HfSn₆Te₈ (No. 148)
functional: r²SCAN+rVV10
total magnetic moment per atom: 0.00 μ_B/atom

WCo₇ (No. 225), biaxially strained by -1% in the (001) plane
functional: r2SCAN
total magnetic moment per atom: 1.10 μ_B/atom

Na₂Sc₂SnS₆ (No. 12)
functional: r2SCAN
total magnetic moment per atom: 0.00 μ_B/atom

SrPu₃Br₈ (No. 166)
functional: r²SCAN+rVV10
total magnetic moment per atom: 1.50 μ_B/atom

BaThIr₂Si₆ (No. 99)
functional: r2SCAN
total magnetic moment per atom: 0.00 μ_B/atom

CuFeCr4Se8 (F-43m)
functional: r2SCAN
total magnetic moment per atom: 0.50 μ_B/atom

Nb₃Te₂ (No. 139)
functional: r2SCAN
total magnetic moment per atom: 0.00 μ_B/atom

LiCoSiO₄ (No. 74)
functional: r²SCAN+U
total magnetic moment per atom: 0.00 μ_B/atom

Ta₃Te₅ (No. 194)
functional: r²SCAN+rVV10
total magnetic moment per atom: 0.00 μ_B/atom

PdNi₂ (No. 164)
functional: AM05
total magnetic moment per atom: 0.58 μ_B/atom

AlCr₄Se₈ (No. 216)
functional: r2SCAN
total magnetic moment per atom: 0.85 μ_B/atom

HfMn₁₁B (No. 1)
functional: r2SCAN
total magnetic moment per atom: 0.26 μ_B/atom

LuPdAl (P-62m)
functional: r2SCAN
total magnetic moment per atom: 0.00 μ_B/atom

Nb13Co11Ge12 (Pm)
functional: r2SCAN
remark: the magnetic order is undecided
total magnetic moment per atom: 0.00 μ_B/atom

NiTeSe₅ (No. 2)
functional: r²SCAN+rVV10
total magnetic moment per atom: 0.00 μ_B/atom

Li₃PuCl₇ (No. 8)
functional: r²SCAN+U
total magnetic moment per atom: 0.36 μ_B/atom

CaNi₂O₄ (No. 62)
functional: r²SCAN+U
total magnetic moment per atom: 0.29 μ_B/atom

CdMnO2Cl (P21/m)
functional: r²SCAN+U
total magnetic moment per atom: 0.00 μ_B/atom

BiMgF₆ (No. 163)
functional: r2SCAN
total magnetic moment per atom: 0.00 μ_B/atom

Ru2Co2Cu2AlGa (P4mm), 1 + 1 superlattice
functional: PBEsol
total magnetic moment per atom: 0.42 μ_B/atom

KGdTe₂ (No. 166), -0.8% strain applied along the [0001] axis
functional: r²SCAN+SOC
total magnetic moment per atom: 1.74 μ_B/atom

Li₃RhPa₂Se₆ (No. 12)
functional: r2SCAN
total magnetic moment per atom: 0.17 μ_B/atom

Ag₃Rh₂NpS₆ (No. 12)
functional: r2SCAN
total magnetic moment per atom: 0.00 μ_B/atom

Ca₃Th₂PuAs₆ (No. 12)
functional: r²SCAN+rVV10
total magnetic moment per atom: 0.00 μ_B/atom